Calculated properties

We ran r2SCAN on Sc3AlSi2 (Immm) and found that its unscreened Drude ħω_p is 3.26 eV, its lowest of the three principal unscreened plasma energies is 2.15 eV, its position of the lowest plasmon resonance is 15.69 eV, its solar absorptance of an opaque sample is 50 %, its luminous transmittance T_lum for a 10 nm thin film is 32 % and its spectral width of the indefinite-permittivity range is 0.00 eV. When Ho6Ni2Sn (Immm, no. 71) is calculated with r2SCAN, the unscreened Drude ħω_p is 1.67 eV, the lowest of the three principal unscreened plasma energies is 1.54 eV, the position of the lowest plasmon resonance is 13.46 eV, the Q_LSP (−ε′/ε″) at 633 nm is 0.12, the solar absorptance of an opaque sample is 44 % and the luminous transmittance T_lum for a 10 nm thin film is 28 %. We ran r2SCAN on In7Mg4Sn (P-1, no. 2) and found that its unscreened Drude ħω_p is 6.67 eV, its lowest of the three principal unscreened plasma energies is 6.50 eV, its position of the lowest plasmon resonance is 11.53 eV, its Q_LSP (−ε′/ε″) at 633 nm is 2.0, its solar absorptance of an opaque sample is 12 % and its luminous transmittance T_lum for a 10 nm thin film is 13 %. When FeRuWZn (F-43m, no. 216) is calculated with r2SCAN, the unscreened Drude ħω_p is 2.28 eV, the position of the lowest plasmon resonance is 16.45 eV, the solar absorptance of an opaque sample is 41 %, the luminous transmittance T_lum for a 10 nm thin film is 16 % and the mean interband ε″ (800–2500 nm) is 45. When In4Sr5Zn (P4/mmm, no. 123) is calculated with r2SCAN, the unscreened Drude ħω_p is 4.94 eV, the lowest of the three principal unscreened plasma energies is 4.24 eV, the position of the lowest plasmon resonance is 10.05 eV, the Q_LSP (−ε′/ε″) at 633 nm is 0.63, the solar absorptance of an opaque sample is 33 % and the luminous transmittance T_lum for a 10 nm thin film is 37 %. When CaAu7Zn5 (Imm2) is calculated with r2SCAN, the unscreened Drude ħω_p is 5.81 eV, the lowest of the three principal unscreened plasma energies is 5.55 eV, the Q_LSP (−ε′/ε″) at 633 nm is 1.2, the solar absorptance of an opaque sample is 23 %, the luminous transmittance T_lum for a 10 nm thin film is 25 % and the spectral width of the indefinite-permittivity range is 0.00 eV. We ran r2SCAN+rVV10 on Ca2SnBi4 (I4/mmm) and found that its unscreened Drude ħω_p is 6.57 eV, its lowest of the three principal unscreened plasma energies is 4.33 eV, its position of the lowest plasmon resonance is 12.55 eV, its Q_LSP (−ε′/ε″) at 633 nm is 1.5, its solar absorptance of an opaque sample is 24 % and its luminous transmittance T_lum for a 10 nm thin film is 35 %. When Ag2Ca2Ge (C2/c, no. 15) is calculated with r2SCAN, the unscreened Drude ħω_p is 2.10 eV, the lowest of the three principal unscreened plasma energies is 1.62 eV, the position of the lowest plasmon resonance is 11.25 eV, the Q_LSP (−ε′/ε″) at 633 nm is 0.24, the solar absorptance of an opaque sample is 42 % and the luminous transmittance T_lum for a 10 nm thin film is 26 %. When La2Ru2Si (C2/c, no. 15) is calculated with r2SCAN, the unscreened Drude ħω_p is 2.52 eV, the lowest of the three principal unscreened plasma energies is 1.91 eV, the position of the lowest plasmon resonance is 12.00 eV, the solar absorptance of an opaque sample is 45 %, the luminous transmittance T_lum for a 10 nm thin film is 17 % and the spectral width of the indefinite-permittivity range is 0.00 eV. We ran r2SCAN on Sr3Ca4Mg (P4/mmm) and found that its unscreened Drude ħω_p is 3.35 eV, its lowest of the three principal unscreened plasma energies is 3.08 eV, its position of the lowest plasmon resonance is 4.17 eV, its width of the transparent window on the high-energy side of the plasmon is 0.00 eV, its Q_LSP (−ε′/ε″) at 633 nm is 2.0 and its solar absorptance of an opaque sample is 27 %. We ran r2SCAN on L12 TaIr3 (Pm-3m) and found that its unscreened Drude ħω_p is 5.38 eV, its position of the lowest plasmon resonance is 9.22 eV, its solar absorptance of an opaque sample is 43 %, its luminous transmittance T_lum for a 10 nm thin film is 11 % and its mean interband ε″ (800–2500 nm) is 23. We ran r2SCAN on AgAl2Pd (Fm-3m, no. 225) and found that its unscreened Drude ħω_p is 7.70 eV, its position of the lowest plasmon resonance is 16.38 eV, its solar absorptance of an opaque sample is 34 %, its luminous transmittance T_lum for a 10 nm thin film is 23 % and its mean interband ε″ (800–2500 nm) is 1.4. We ran r2SCAN on Ga2MgPt2Y (P-3m1, no. 164) and found that its unscreened Drude ħω_p is 6.09 eV, its lowest of the three principal unscreened plasma energies is 5.54 eV, its position of the lowest plasmon resonance is 14.29 eV, its Q_LSP (−ε′/ε″) at 633 nm is 0.79, its solar absorptance of an opaque sample is 34 % and its luminous transmittance T_lum for a 10 nm thin film is 47 %. We ran r2SCAN on Ti4Ta4Mo3 (C2/m) and found that its unscreened Drude ħω_p is 3.48 eV, its lowest of the three principal unscreened plasma energies is 2.58 eV, its position of the lowest plasmon resonance is 10.05 eV, its Q_LSP (−ε′/ε″) at 633 nm is 0.08, its solar absorptance of an opaque sample is 37 % and its luminous transmittance T_lum for a 10 nm thin film is 20 %. We ran r2SCAN on InRh5Zn4 (P4/mmm, no. 123) and found that its unscreened Drude ħω_p is 6.16 eV, its lowest of the three principal unscreened plasma energies is 5.39 eV, its position of the lowest plasmon resonance is 18.60 eV, its Q_LSP (−ε′/ε″) at 633 nm is 0.04, its solar absorptance of an opaque sample is 38 % and its luminous transmittance T_lum for a 10 nm thin film is 27 %. We ran r2SCAN on Fe4Rh5Au (P4/mmm) and found that its unscreened Drude ħω_p is 5.00 eV, its lowest of the three principal unscreened plasma energies is 4.15 eV, its solar absorptance of an opaque sample is 39 %, its luminous transmittance T_lum for a 10 nm thin film is 14 %, its spectral width of the indefinite-permittivity range is 0.00 eV and its mean interband ε″ (800–2500 nm) is 29.